Computed values

formula; space group; case; functional; remark; result
Ni (100) on a B6O (01-12) substrate; -; -; r²SCAN+rVV10; this method failed a lab check: work of separation; interface separation energy 3.54 J/m^2
Na2FeU2(C2O4)6·4H2O; P-1, No. 2; -; r²SCAN+U; -; "shear elastic modulus 19.1 GPa; Young's modulus 49.6 GPa; negative ratio of transverse to axial strain 0.30; crystal density 3.34 g/cm³; hydrostatic bulk modulus 39.8 GPa; universal anisotropy 1.8"
AgSbSe2 (silver antimony selenide); Cm, No. 8; -; r²SCAN+rVV10; -; "localized surface plasmon resonance quality factor −ε1/ε2 at 633 nm 0.37; percentage of solar radiation absorbed by an opaque slab 46 %; spectral width of the indefinite-permittivity range 0.19 eV; mean imaginary part of the interband dielectric function from 800 to 2500 nm 32"
Sr3Hg9TeS11; P1; S vacancy; the study of a defect in HSE06 (with r²SCAN+rVV10's lattice and size correction); -; "acceptor transition level of the defect above the valence band maximum (HSE06) 1.71 eV; HSE06-calculated depth of the deepest anion vacancy defect level, measured from the nearer of the VBM and CBM 0.43 eV; depth of the defect donor level from the conduction band edge (HSE06 hybrid functional) 1.78 eV"
KAsHf2O6; Amm2, No. 38; 6 GPa; DFT-r2SCAN; -; volume per atom 13.3 Å3/atom
BaAgSn; P-6m2, No. 187; -; DFT-r2SCAN; -; formation energy from the elements -0.54 eV per atom
Ba2Pt2Au2BiAsSb2; Pm, No. 6; -; PET-OMat-S (machine-learned potential); -; formation energy from the elements -0.69 eV per atom
pyrochlore thulium titanate; -; antisite Tm on the Ti sublattice; r²SCAN with HSE06 band edges; -; FWHM at 300 K of the luminescence from electron capture by a centre of charge 0 0.64 eV
Co4Sb4TeS3; P1, No. 1; -; DFT-HSE06; doubtful: it includes the strain energy of another functional's geometry; CoSbS–CoSbTe mixing energy (P21/c endmembers as reference) 49.93 meV atom⁻¹
NiRhPt2; I4/mmm, No. 139; -; DFT-r2SCAN; -; "small-sphere absorption in water over the 400–700 nm range 10 μm²/μm³; small-sphere absorption in water over the 700–1350 nm range 2.3 μm²/μm³"
β-Li3TaO4; C2/c; Ta on Li's site, site 8f at 0.04 0.1 0.13; DFT-HSE06; -; "(4+/2+) thermodynamic transition level above the valence band edge 3.93 eV; (4+/2+) thermodynamic transition level below the conduction band edge 2.28 eV; (2+/+) thermodynamic transition level above the valence band edge 4.44 eV; (2+/+) thermodynamic transition level below the conduction band edge 1.77 eV; (+/0) thermodynamic transition level above the valence band edge 4.64 eV; (+/0) thermodynamic transition level below the conduction band edge 1.57 eV"
FeIr3; Pm-3m, No. 221; -; vdW-DF; doubtful: the result may owe much to the strain of another method's geometry; largest local magnetic moment (spin contribution) 2.224 Bohr magnetons
C14H4N2O8Pb2; C2/c, No. 15; -; r²SCAN+rVV10; -; "average partial charge on lead by Bader partitioning 1.48 e; average partial charge on carbon by Bader partitioning 0.66 e; average partial charge on oxygen by Bader partitioning -1.26 e; average partial charge on nitrogen by Bader partitioning -1.33 e; average partial charge on hydrogen by Bader partitioning 0.14 e"
Sc3PtIn3Sn2; P-62m, No. 189; -; DFT-r2SCAN; -; "In quadrupolar coupling magnitude 195 MHz; position of the highest-frequency peak in the indium NQR spectrum 32.4 MHz; Vzz(Sn) -13.1 ×10²¹ V/m²; EFG asymmetry parameter η at the Sn site 0.00"
PrMg2Ni8Pd; R-3m; (10-11) surface; DFT-r2SCAN; -; surface formation energy 1.78 J/m^2
Mg2GaSbO6; R3, No. 146; -; DFT-r2SCAN; signs depend on the cell's orientation; "d33 (SHG) -2.96 pm/V; d22 (SHG) 1.18 pm/V; d11 (SHG) 0.60 pm/V; d31 (SHG) -0.47 pm/V"
Ru2NbGa; P4/mmm; -; DFT-r2SCAN; -; g(EF) 0.37 per eV per atom
Fe2(OH)3Cl (ferrous hydroxychloride); C2/m, No. 12; -; r²SCAN+U; -; Curie–Weiss temperature -17 K
AuMnSb; P4/nmm, No. 129; -; DFT-HSE06; not the ground state; net spin moment 1.60 μB per atom
MgHf4Te8; R-3m, No. 166; -; r²SCAN+rVV10; -; "reflectance at 450 nm 23 %; reflectance at 550 nm 31 %; reflectance at 633 nm 43 %; reflectance at 650 nm 45 %"
CrNbB3; Cmcm, No. 63; randomly mixed alloy; DFT-r2SCAN; -; "alloy formation energy relative to the end members 62.7 meV atom⁻¹; alloy interaction parameter 0.627 eV per shared site; crystal density 6.39 g/cm³; excess volume over the linear Vegard interpolation between end members 2.6 %"
Cr2TiNbHf2N6; C2, No. 5; -; LAK; doubtful: it includes the strain energy of another functional's geometry; formation energy from the elements -1.30 eV per atom
Cs4RbKAs2; P-6m2, No. 187; -; r²SCAN+rVV10; -; "n(Cs 5p) per atom summed over filled states 6.0; centroid of the occupied Cs 5p PDOS (E_VBM = 0) -10.02 eV; n(Rb 4p) per atom summed over filled states 6.0; centroid of the occupied Rb 4p PDOS (E_VBM = 0) -12.28 eV; n(K 3p) per atom summed over filled states 6.0; centroid of the occupied K 3p PDOS (E_VBM = 0) -15.12 eV"
ZrW2B4; Immm, No. 71; -; DFT-r2SCAN; -; "lightness in the CIE L*a*b* color space 80; CIE a* -3; colour coordinate b* 3; C*ab 5"
WBe22(110) surface; Fd-3m, No. 227; terminated by half a layer of Be over 2 Be and 5 Be; DFT-r2SCAN; -; surface formation energy 2.57 J/m^2
UPt2Ge2; P4/nmm; -; DFT-r2SCAN; -; formation energy from the elements -0.75 eV per atom
BaSrCo2O6; P-6m2, No. 187; -; r²SCAN+U; -; "E_above_hull 21 meV atom⁻¹; crystal density 5.77 g/cm³"
RhPS; P213, No. 198; -; DFT-HSE06; -; computed energy gap 2.23 eV
Au2AsP2(001) surface; C2/m, No. 12; -; DFT-r2SCAN; -; surface formation energy 0.83 J/m^2
Ga4N3P; Pm, No. 6; -; DFT-r2SCAN; -; "crystal density 5.476 g/cm³; avg. NN distance rNN 2.000 angstrom; a-axis length 5.480 angstrom; lattice parameter b 3.341 angstrom; c lattice constant 5.828 angstrom; β (conventional cell) 90.35 degrees"
CsPr(CO3)2; P-1, No. 2; -; DFT-r2SCAN; -; "Cs phonon band center 66 cm⁻¹; Pr phonon band center 140 cm⁻¹; C phonon band center 1003 cm⁻¹; O phonon band center 488 cm⁻¹"
Au6Ge2Sb; C2/m, No. 12; -; DFT-r2SCAN; -; g(EF) 0.35 per eV per atom